r²SCAN predicts that Sr2CmTaO6 (space group P2_1/c, No. 14) has a conventional cell volume (20 atoms) of 292.6 Å³ and a volume per atom of 14.63 Å³.

r²SCAN predicts that LiAlGe2Si5As2 (space group P3m1) has a conventional cell volume of 234.3 Å³ and a number of formula units Z of 1.

GGA-PBEsol predicts that NaLaS2 (space group R-3m) has a conventional cell volume (hexagonal axes, Z = 3) of 297.6 Å³.

GGA-PBEsol gives CuGaOTe (space group P3m1, No. 156) a conventional cell volume of 72.56 Å³ and a number of formula units Z of 1.

r2SCAN+rVV10 predicts that Tl3ScSi2Te6 (space group P-31c, No. 163) has a conventional cell volume (24 atoms) of 811.7 Å³ and a volume per atom of 33.82 Å³.

r²SCAN predicts that Pd7InSi2 (space group I4/mmm) has a conventional cell volume (20 atoms) of 310.8 Å³ and a volume per atom of 15.54 Å³.

HSE06 predicts that KMo2F7 (space group Fm-3m, No. 225) has a conventional cell volume of 549.6 Å³, a number of atoms in the cell of 40 and a volume per atom of 13.74 Å³.

PBE+D3(BJ) predicts that InSe (space group P63/mmc) has a conventional cell volume of 100.2 Å³ and a number of atoms in the cell of 4.